Calculated properties

With BEEF-vdW, we obtain for rhombohedral Co₄HgCu₃S₈ (R-3m) (remark: doubtful: it includes the strain energy of another functional's geometry) an excess enthalpy over a mechanical mixture of R-3m HgCoS₂ and R-3m CuCoS₂ of 20.06 meV/atom.